Computed values

[DFT-r2SCAN] crystalline NbZrN₂/amorphous Al₂O₃ interface, with 7 O/nm² at the interface (remark: a learned potential made the glass; this method failed its lab check): WF_eff = 5.166 eV
[DFT-r2SCAN] monoclinic Pd₈Zn₂Sb (#12), (110) surface, 7.7 Å thick film: density of electronic states g(E) within roughly 0.2 eV on either side of the Fermi level = 0.405 states/eV per atom